Calculated properties

| Crystal | Symmetry | Theory | Result | lab value |
|---|---|---|---|---|
| CdLi4Pb2Pt | P-4m2 | DFT (r2SCAN) | energy above the convex hull 16 meV atom⁻¹; cohesion energy 2.75 eV/atom; electronic DOS g(EF) 0.26 per eV per atom; γ_band 4.88 mJ/(mol K²); density 8.33 g/cc; heat of formation with spin-orbit effects included -0.401 eV/atom | - |
| MgSc2 | P-3m1 | DFT (r2SCAN) | energy above the convex hull 36 meV atom⁻¹; cohesion energy 3.25 eV/atom; electronic DOS g(EF) 0.56 per eV per atom; γ_band 3.93 mJ/(mol K²); density 2.59 g/cc | - |
| CuRhSr2 | R3m | r²SCAN+rVV10 | energy above the convex hull 0.0 meV atom⁻¹; cohesion energy 3.64 eV/atom; electronic DOS g(EF) 0.59 per eV per atom; γ_band 5.56 mJ/(mol K²); density 4.64 g/cc | - |
| Th | Im-3m | DFT (r2SCAN) | energy above the convex hull 163 meV atom⁻¹; cohesion energy 5.78 eV/atom; electronic DOS g(EF) 1.40 per eV per atom; γ_band 3.30 mJ/(mol K²); density 11.87 g/cc; heat of formation with spin-orbit effects included 0.143 eV/atom | density 11.1 g/cm³ (β, bcc, phase stable at 1360-1750 C, X-ray density); Th (Fm-3m): cohesive energy 136.6 kcal/mol (enthalpy of atomisation at 298 K), Sommerfeld coefficient 4.4 mJ/(mol K²) |
| Co9PdV2 | P4/mmm | DFT (r2SCAN) | energy above the convex hull 109 meV atom⁻¹; cohesion energy 4.63 eV/atom; electronic DOS g(EF) 0.88 per eV per atom; γ_band 24.7 mJ/(mol K²); density 8.98 g/cc | - |
| ordered V2W0.5Mo0.5 | F-43m | DFT (r2SCAN) | energy above the convex hull 62 meV atom⁻¹; cohesion energy 5.40 eV/atom; electronic DOS g(EF) 0.50 per eV per atom; γ_band 3.51 mJ/(mol K²); density 9.49 g/cc; heat of formation with spin-orbit effects included -0.017 eV/atom | - |
| Ac2AuO2 | I4/mmm | DFT (r2SCAN) | energy above the convex hull 0.0 meV atom⁻¹; cohesion energy 5.94 eV/atom; electronic DOS g(EF) 0.34 per eV per atom; γ_band 3.95 mJ/(mol K²); density 9.63 g/cc; heat of formation with spin-orbit effects included -2.701 eV/atom | - |
| Au2BaCa2 | I4/mmm | DFT (r2SCAN) | energy above the convex hull 77 meV atom⁻¹; cohesion energy 3.25 eV/atom; electronic DOS g(EF) 0.57 per eV per atom; γ_band 6.65 mJ/(mol K²); density 6.51 g/cc; heat of formation with spin-orbit effects included -0.655 eV/atom | - |
| PtSSc4Se2 | P2/m | DFT (r2SCAN) | energy above the convex hull 74 meV atom⁻¹; cohesion energy 5.45 eV/atom; electronic DOS g(EF) 0.56 per eV per atom; γ_band 10.56 mJ/(mol K²); density 5.87 g/cc; heat of formation with spin-orbit effects included -1.724 eV/atom | - |
| La2Si3Zn5 | P-4m2 | DFT (r2SCAN) | energy above the convex hull 113 meV atom⁻¹; cohesion energy 3.32 eV/atom; electronic DOS g(EF) 0.31 per eV per atom; γ_band 7.2 mJ/(mol K²); density 6.08 g/cc | - |
| IrSbY | P-62m | DFT (r2SCAN) | energy above the convex hull 46 meV atom⁻¹; cohesion energy 5.56 eV/atom; electronic DOS g(EF) 0.53 per eV per atom; γ_band 3.72 mJ/(mol K²); density 10.55 g/cc; heat of formation with spin-orbit effects included -0.953 eV/atom | - |
| FePt14Ru | Amm2 | DFT (r2SCAN) | energy above the convex hull 63 meV atom⁻¹; cohesion energy 5.69 eV/atom; electronic DOS g(EF) 1.31 per eV per atom; γ_band 49.4 mJ/(mol K²); density 19.84 g/cc; heat of formation with spin-orbit effects included -0.030 eV/atom | - |
| AuIr2Y4 | R-3m | DFT (r2SCAN) | energy above the convex hull 34 meV atom⁻¹; cohesion energy 5.72 eV/atom; electronic DOS g(EF) 0.52 per eV per atom; γ_band 8.61 mJ/(mol K²); density 9.55 g/cc; heat of formation with spin-orbit effects included -0.842 eV/atom | - |
| CsCl-type RhY | - | DFT (r2SCAN) | energy above the convex hull 0.0 meV atom⁻¹; cohesion energy 5.65 eV/atom; electronic DOS g(EF) 0.44 per eV per atom; γ_band 2.06 mJ/(mol K²); density 7.99 g/cc | - |
| CeGe4Ni2Sr | Amm2 | DFT (r2SCAN) | energy above the convex hull 1 meV atom⁻¹; cohesion energy 4.49 eV/atom; electronic DOS g(EF) 0.47 per eV per atom; γ_band 8.80 mJ/(mol K²); density 6.89 g/cc | - |
| Bi6O12Pb | R-3 | DFT (r2SCAN) | energy above the convex hull 87 meV atom⁻¹; cohesion energy 3.77 eV/atom; electronic DOS g(EF) 0.47 per eV per atom; γ_band 21.1 mJ/(mol K²); density 9.35 g/cc; heat of formation with spin-orbit effects included -0.936 eV/atom | - |
| Zr4Nb2C3Bi3 | C2/c | DFT (r2SCAN) | energy above the convex hull 82 meV atom⁻¹; cohesion energy 6.05 eV/atom; electronic DOS g(EF) 0.51 per eV per atom; γ_band 14.3 mJ/(mol K²); density 9.27 g/cc; heat of formation with spin-orbit effects included -0.590 eV/atom | - |
| Au5La2Zn5 | Pmmm | DFT (r2SCAN) | energy above the convex hull 30 meV atom⁻¹; cohesion energy 3.25 eV/atom; electronic DOS g(EF) 0.54 per eV per atom; γ_band 15.2 mJ/(mol K²); density 11.3 g/cc; heat of formation with spin-orbit effects included -0.566 eV/atom | - |
| LaHfGe3 | P63/mmc | DFT (r2SCAN) | energy above the convex hull 0.0 meV atom⁻¹; cohesion energy 5.15 eV/atom; electronic DOS g(EF) 0.23 per eV per atom; γ_band 2.75 mJ/(mol K²); density 8.12 g/cc; heat of formation with spin-orbit effects included -0.763 eV/atom | - |
| BBi2Nb4 | I4/m | DFT (r2SCAN) | energy above the convex hull 10 meV atom⁻¹; cohesion energy 5.50 eV/atom; electronic DOS g(EF) 0.31 per eV per atom; γ_band 5.11 mJ/(mol K²); density 9.92 g/cc; heat of formation with spin-orbit effects included -0.263 eV/atom | - |
| La3Ni4Sb4 | Immm | DFT (r2SCAN) | energy above the convex hull 48 meV atom⁻¹; cohesion energy 4.54 eV/atom; electronic DOS g(EF) 0.43 per eV per atom; γ_band 11.2 mJ/(mol K²); density 7.68 g/cc; heat of formation with spin-orbit effects included -0.846 eV/atom | - |
| CoNi3Sc4 | P4/mmm | DFT (r2SCAN) | energy above the convex hull 4 meV atom⁻¹; cohesion energy 4.78 eV/atom; electronic DOS g(EF) 0.50 per eV per atom; γ_band 9.44 mJ/(mol K²); density 5.52 g/cc | - |
| SrAs2 | Imma | r²SCAN+rVV10 | energy above the convex hull 112 meV atom⁻¹; cohesion energy 3.52 eV/atom; electronic DOS g(EF) 0.24 per eV per atom; γ_band 1.68 mJ/(mol K²); density 5.01 g/cc | - |
| Cu7GaSi2 | I4/mmm | DFT (r2SCAN) | energy above the convex hull 75 meV atom⁻¹; cohesion energy 3.95 eV/atom; electronic DOS g(EF) 0.27 per eV per atom; γ_band 6.4 mJ/(mol K²); density 7.23 g/cc | - |
| InNi2Ta | Fm-3m | DFT (r2SCAN) | energy above the convex hull 75 meV atom⁻¹; cohesion energy 5.11 eV/atom; electronic DOS g(EF) 0.50 per eV per atom; γ_band 4.68 mJ/(mol K²); density 11.94 g/cc; heat of formation with spin-orbit effects included -0.196 eV/atom | - |
| B2MoTi | Amm2 | DFT (r2SCAN) | energy above the convex hull 0.0 meV atom⁻¹; cohesion energy 6.54 eV/atom; electronic DOS g(EF) 0.17 per eV per atom; γ_band 1.60 mJ/(mol K²); density 6.70 g/cc | - |
| BaSc(PO4)2 | P-3m1 | DFT (r2SCAN) | energy above the convex hull 97 meV atom⁻¹; cohesion energy 5.83 eV/atom; electronic DOS g(EF) 0.49 per eV per atom; γ_band 13.9 mJ/(mol K²); density 3.45 g/cc | - |
| Mg4PdAu5 | P4/mmm | DFT (r2SCAN) | energy above the convex hull 54 meV atom⁻¹; cohesion energy 3.33 eV/atom; electronic DOS g(EF) 0.31 per eV per atom; γ_band 7.3 mJ/(mol K²); density 11.46 g/cc; heat of formation with spin-orbit effects included -0.532 eV/atom | - |
| Au2MnZn | P4/mmm | DFT (r2SCAN) | energy above the convex hull 1 meV atom⁻¹; cohesion energy 3.17 eV/atom; electronic DOS g(EF) 0.29 per eV per atom; γ_band 2.76 mJ/(mol K²); density 13.31 g/cc; heat of formation with spin-orbit effects included -0.301 eV/atom | - |
| AsSiTe2Zr2 | P-4m2 | r²SCAN+rVV10 | energy above the convex hull 14 meV atom⁻¹; cohesion energy 5.12 eV/atom; electronic DOS g(EF) 0.23 per eV per atom; γ_band 3.24 mJ/(mol K²); density 6.42 g/cc; heat of formation with spin-orbit effects included -0.976 eV/atom | - |
| Ru5V6W | Cmmm | DFT (r2SCAN) | energy above the convex hull 20 meV atom⁻¹; cohesion energy 5.92 eV/atom; electronic DOS g(EF) 0.90 per eV per atom; γ_band 25.6 mJ/(mol K²); density 10.15 g/cc; heat of formation with spin-orbit effects included -0.291 eV/atom | - |
| ordered Ta0.75Nb0.25W | Pmmm | DFT (r2SCAN) | energy above the convex hull 19 meV atom⁻¹; cohesion energy 7.85 eV/atom; electronic DOS g(EF) 0.78 per eV per atom; γ_band 3.68 mJ/(mol K²); density 16.93 g/cc; heat of formation with spin-orbit effects included -0.076 eV/atom | - |